Computed values

At the LDA level, HfO2 (P-3m1) shows a unit cell volume of 39.75 Å³ and a number of formula units Z of 1. According to PBE, TiSnO4 (Pnc2) has a unit cell volume of 138.1 Å³ and a number of formula units Z of 2. According to PET-OMat-S (machine-learned potential), rhombohedral In₄AlN₄Sb (R3m) has a unit cell volume (hexagonal axes, 30 atoms) of 547.6 Å³. According to r2SCAN, hexagonal Mg₂Pt₃O₈ (P6₃mc) has a unit cell volume of 295.4 Å³ and a number of atoms in the cell of 26. At the LDA level, V3NbC3Si (Immm) shows a unit cell volume of 170.1 Å³ and a number of formula units Z of 2. At the MACE-MPA-0 (machine-learned potential) level, Nb₂CAs MAX phase shows a unit cell volume (8 atoms) of 116.9 Å³. At the PET-MAD-S 1.6 (machine-learned potential) level, Pb2SSe (Imma) shows a unit cell volume of 901.1 Å³, a number of atoms in the cell of 32 and a volume per atom of 28.16 Å³. According to HSE06+D3(BJ), monoclinic BiAsTe₂S (P2/m) has a unit cell volume (10 atoms) of 268.5 Å³. According to HSE06, tetragonal Mg₄PdSn (I422) has a unit cell volume (12 atoms) of 255.1 Å³ and a volume per atom of 21.26 Å³. At the r2SCAN level, cubic Sc₄Bi₃ (I4̄3d) shows a unit cell volume (28 atoms) of 707.6 Å³. According to PBEsol, Zr2CS MAX phase (P63/mmc) has a unit cell volume (Z = 2) of 120.4 Å³. According to OFR2, Ni3PtN (Pm-3m) has a unit cell volume (Z = 1) of 53.04 Å³ and a volume per atom of 10.61 Å³. According to SevenNet-l3i5 (machine-learned potential), hexagonal Co₂PtNiP₂ (P6̄2m) has a unit cell volume (18 atoms) of 217.5 Å³. At the r2SCAN level, monoclinic In₇V₈WO₃₂ (C2/m) shows a unit cell volume (Z = 2) of 1295 Å³. According to PBEsol, YPdP (F-43m) has a unit cell volume of 235.7 Å³ and a number of atoms in the cell of 12. According to r2SCAN+rVV10, SO (C2221) has a unit cell volume of 263.7 Å³, a number of atoms in the cell of 16 and a volume per atom of 16.48 Å³. At the r2SCAN level, Al2Ti7O15 (C2/m) shows a unit cell volume of 500.6 Å³ and a number of atoms in the cell of 48. At the LDA level, cubic V₆PtCd (Pm3̄) shows a unit cell volume of 108.1 Å³ and a number of atoms in the cell of 8. According to r2SCAN+rVV10, rhombohedral CsNO₃ (R3m) has a unit cell volume (hexagonal axes, Z = 3) of 267.6 Å³. At the r2SCAN+rVV10 level, Ag3SbO3 (P-31m) shows a unit cell volume of 203.3 Å³, a number of formula units Z of 2 and a volume per atom of 14.52 Å³. According to r2SCAN, BaHfS3 (R-3c) has a unit cell volume (hexagonal axes) of 740.9 Å³ and a number of formula units Z of 6. At the PBEsol level, orthorhombic TiSi (Cmmm) shows a unit cell volume (Z = 2) of 56.66 Å³ and a volume per atom of 14.17 Å³. At the LDA level, Pb4Zr2TiSnO12 (I4mm) shows a unit cell volume of 534.4 Å³ and a number of formula units Z of 2. According to MACE-MPA-0 (machine-learned potential), trigonal AlLuO₃ (P3m1) has a unit cell volume of 61.83 Å³ and a number of formula units Z of 1.